Calculations on VTiC2 (R-3m, rhombohedral) with PBEsol with the coupling to phonons yield a Sommerfeld coefficient γ of 5.29 mJ/(mol K²).
Calculations on V5C2 (P-1, triclinic) with PBEsol with the coupling to phonons yield a Sommerfeld coefficient γ of 13.02 mJ/(mol K²).